First-principles data

monoclinic Ba(NH2)2 (C2/m) / r2SCAN meta-GGA / net moment: 0.00 μB/formula unit
cubic BaMn2AcO6 (Fm-3m) / r2SCAN+U / net moment: 7.0 μB per formula unit
zinc blende HgTe / r2SCAN meta-GGA / magnetic moment per formula unit: 0.00 μB
orthorhombic Ba2V3O8 (Pba2) / r2SCAN+U / magnetic moment per formula unit: 3.00 μB
rhombohedral NdSmAl2O6 (R32) / r2SCAN meta-GGA (remark: 4f moments left out) / total magnetic moment: 0.00 μB per formula unit
tetragonal BaCr2Bi2O (P4/mmm) / DFT (PBE) (remark: another spin order may be lower) / net magnetic moment: 5.92 μB per formula unit
tetragonal Nb4CrFe3 (P4/mmm) / DFT (PBEsol) (remark: another spin order may be lower) / net magnetic moment: 2.18 μB per formula unit
triclinic SrAg2ZnF8 (P-1) / r2SCAN meta-GGA / net moment: 0.00 μB per formula unit
trigonal GaAlAsP (P3m1) / r2SCAN+rVV10 / total spin moment: 0.00 μB/formula unit
orthorhombic Re9Os9B2 (Pmm2) / r2SCAN meta-GGA / total spin moment per formula unit: 0.00 μB
GdPt2B (P6222) / r2SCAN meta-GGA / total spin moment: 7.1 μB per formula unit
rhombohedral Lu6IrO12 (R-3) / r2SCAN meta-GGA / magnetic moment: 0.00 μB per formula unit